Crystal, Symmetry, Theory, Result
hcp Rh, -, TPSS, volume of the conventional unit cell 27.73 Å³; number of atoms in the cell 2
NiCuHf2, Amm2, SevenNet-0 (machine-learned potential), volume of the conventional unit cell 134.0 Å³; number of formula units Z 2